DFT results

formula & symmetry & theory & formation energy [eV per atom] \\
\hline
HgIn2S4 & Fd-3m & r2SCAN+rVV10, corrected for spin-orbit coupling & -0.7 \\